Computed values

r2SCAN+D3(BJ) run on TlSnSe3 (P-31m) finished: conventional cell volume = 286.6 Å³, number of atoms in the cell = 10
PET-OMat-S (machine-learned potential) run on 3C-SiC finished: volume of the conventional unit cell = 83.82 Å³, number of atoms in the cell = 8
r2SCAN+U run on Co4Fe5Ge3O16 (Cm) finished: cell volume V = 590.8 Å³, number of atoms in the cell = 56
r2SCAN meta-GGA run on In3P2As (C222) finished: volume of the unit cell (Z = 4) = 639.3 Å³, volume per atom = 26.64 Å³
r2SCAN meta-GGA run on Cu3Si (P63/mmc) finished: volume of the unit cell = 93.12 Å³, number of formula units Z = 2
DFT-LDA run on Hg4SSe2Te (P3m1) finished: unit cell volume = 227.3 Å³, number of formula units Z = 1
r2SCAN meta-GGA run on Th2N2S (I4/mmm) finished: volume of the conventional unit cell (Z = 2) = 197.6 Å³
r2SCAN meta-GGA run on BiNbTe4 (Imma) finished: unit-cell volume = 831.8 Å³, number of formula units Z = 4